[GFN1-xTB (tight binding)] indium aluminum nitride (In₇AlN₈) (space group Pm, monoclinic): volume of the unit cell = 267.4 Å³, number of atoms in the cell = 16